{"compound": "Cs3Sr2NpO6", "space_group": "C2/m", "method": "r²SCAN", "energy above hull [meV/atom]": 3, "cohesive energy [eV/atom]": 4.85, "density [g/cm³]": 6.23, "formation energy with spin-orbit coupling [eV/atom]": -2.608}
{"compound": "La₄Ag₂AuGa", "space_group": "R3̄m, rhombohedral", "method": "r²SCAN", "bulk modulus [GPa]": 60}
{"compound": "Ag3VO4", "space_group": "C2/c", "method": "r²SCAN", "electron Frohlich coupling": 2.25, "electron polaron binding [meV]": 78, "electron polaron mass [m_e]": 2.4, "hole Frohlich coupling": 2.16, "hole polaron binding [meV]": 75, "hole polaron mass [m_e]": 2.1}
{"compound": "In₃N₂As", "space_group": "I4̄m2, tetragonal", "method": "LAK", "calculated band gap [eV]": 0.00}
{"compound": "ScNiPdGa", "space_group": "F4̄3m, cubic", "method": "r²SCAN", "unscreened plasma energy of free electrons [eV]": 5.61, "lowest plasmon [eV]": 14.05, "plasmonic quality −ε1/ε2 at 633 nm": 0.29, "sunlight absorbed by an opaque piece [%]": 41, "daylight through a 10 nm film [%]": 39, "mean interband ε2 from 800 to 2500 nm": 23}
{"compound": "Ba₂₄Zr₅MoO₃₆", "space_group": "P3̄, trigonal", "method": "r²SCAN", "remark": "the magnetic order is undecided", "net magnetic moment [μB/atom]": 0.03}
{"compound": "CaBiO₃", "space_group": "P2₁/c, monoclinic", "system": "valence-band holes", "method": "r2SCAN + spin-orbit coupling", "remark": "The undoped crystal's own electrons and holes change the coefficient by 10 μV/K or more up to 10¹⁹ per cm³ at 900 K, and the second set's often at heavier doping and lower temperature too. Those values hang on the gap, and on giving electrons and holes the same relaxation time. r2SCAN usually makes a gap too narrow. HSE06 gives these bands a gap of 1.44 eV", "Seebeck coefficient at 600 K (doping 1e+18 per cm³) [μV/K]": 697, "Seebeck coefficient at 600 K (doping 1e+19 per cm³) [μV/K]": 500, "Seebeck coefficient at 600 K (doping 1e+20 per cm³) [μV/K]": 302, "Seebeck coefficient at 600 K (doping 1e+21 per cm³) [μV/K]": 112}
{"compound": "RbNaYF₅", "space_group": "C2/c, monoclinic", "method": "r²SCAN", "hole mass (along b) [m_e]": 15, "hole mass (at 7° from a) [m_e]": 25}
{"compound": "SrPdZn₂In", "space_group": "Imm2, orthorhombic", "method": "r²SCAN", "shear modulus [GPa]": 18.4, "Young's modulus [GPa]": 50.1, "Poisson ratio": 0.36, "density [g/cm³]": 6.69, "hydrostatic bulk modulus [GPa]": 59.9, "universal anisotropy index": 0.72}
{"compound": "(101̄0)-oriented PtAgBi₂ surface", "space_group": "P3̄m1, trigonal", "system": "7.7 Å thick film", "method": "optB88-vdW", "calculated band gap [eV]": 0.00}
{"compound": "InGaAl₄N₃P₃", "space_group": "Cm, monoclinic", "system": "+3% strain along the [100] axis, no transverse cell relaxation", "method": "GGA-PBEsol", "lowest optical phonon at the zone centre (negative if imaginary) [cm⁻¹]": 91.06}
{"compound": "amorphous Sb22Ge12S44.2Se21.8", "method": "a learned potential", "density [g/cm³]": 3.855, "number density [atoms/nm³]": 34.709}
{"compound": "PtSi(110)/Si(111) contact with P dopant atoms on interfacial Si sites", "system": "impurity sheet density 1.3×10¹⁴ cm⁻²", "method": "r²SCAN", "remark": "the Fermi level reaches a band edge; an idealized interface; this method failed its lab check", "shift of the electron barrier (doped less clean) [eV]": -0.36}
{"compound": "SrZrO₃ (strontium zirconium trioxide)", "space_group": "Pnma, orthorhombic", "system": "La-for-Sr substitution (La_Sr), at the defect's most favorable μ limit", "method": "r2SCAN with HSE06 band edges", "remark": "further charges may be stable", "formation energy with Fermi level in mid gap [eV]": -2.02}
{"compound": "Ba3Ge2B6O16", "space_group": "P-1", "system": "holes", "method": "HSE06 + spin-orbit coupling", "remark": "The holes are so heavy that they may hop rather than move in bands, which the calculation assumes", "Seebeck coefficient at 900 K (doping 1e+18 per cm³) [μV/K]": 797, "Seebeck coefficient at 900 K (doping 1e+19 per cm³) [μV/K]": 598, "Seebeck coefficient at 900 K (doping 1e+20 per cm³) [μV/K]": 400, "Seebeck coefficient at 900 K (doping 1e+21 per cm³) [μV/K]": 199}
{"compound": "LaCl2F", "space_group": "C2/c", "method": "r²SCAN", "energy above hull [meV/atom]": 20, "cohesive energy [eV/atom]": 5.20, "density [g/cm³]": 3.94}
{"compound": "Y/GaP(110) Schottky contact", "method": "r2SCAN with HSE06 band edges", "remark": "this method failed a lab check: a barrier's change between two contacts on one III–V crystal; this method failed a lab check: a barrier's change between two nitrides or other such compounds on Si or Ge", "electron barrier [eV]": 1.10, "hole barrier [eV]": 1.13}
{"compound": "TiWB₂", "space_group": "Amm2, orthorhombic", "method": "r²SCAN", "states at Fermi level with spin-orbit coupling [per eV per atom]": 0.18, "cohesive energy with spin-orbit coupling [eV/atom]": 6.97}
{"compound": "BaSr₂CdTe₄", "space_group": "Cmmm, orthorhombic", "method": "r²SCAN", "remark": "without LO-TO splitting", "highest zone-center phonon frequency [cm-1]": 144}
{"compound": "Pt₂AuLi₃", "space_group": "P4/mmm, tetragonal", "system": "P = 3 GPa", "method": "vdW-DF-C09", "volume [Å³/atom]": 13.3}
{"compound": "Cu3HfTe4", "space_group": "Pmc21", "method": "rev-vdW-DF2", "volume [Å³/atom]": 24.5}
{"compound": "MgZn₂(AsO₄)₂", "space_group": "P2₁/c, monoclinic", "system": "vanadium-for-Mg substitution", "method": "r2SCAN with HSE06 band edges", "remark": "further charges may be stable", "unpaired electrons (charge +3)": 0.00, "unpaired electrons (charge +2)": 1, "unpaired electrons (charge +1)": 2, "unpaired electrons (charge 0)": 3, "unpaired electrons (charge -2)": 1}
{"compound": "BaBO3", "space_group": "P1", "system": "at 3 GPa", "method": "r2SCAN+D3(BJ)", "mean electronic relative permittivity": 2.941, "long-wavelength refractive index (mean over directions)": 1.715}
{"compound": "(105)-oriented Cu₂MgSiS₄ surface", "space_group": "I4̄2m, tetragonal", "system": "terminated by S over Cu, Si, S and S, from the bulk band edges", "method": "HSE", "surface electron affinity [eV]": 2.97}